- Pd2Y3Si3 (space group Cmcm): r²SCAN average linear thermal expansivity at T = 300 K 12.5 ppm/°C, average linear thermal expansion coefficient between 300 and 1000 K 12.9 ppm/°C, coefficient of thermal expansion at 300 K in the full quasiharmonic approximation 14.2 ppm/°C, electronic thermal expansion coefficient αel -0.1 ppm/°C, Gruneisen constant at 300 K 1.90, isochoric temperature derivative of pressure at 300 K 3.7 MPa/K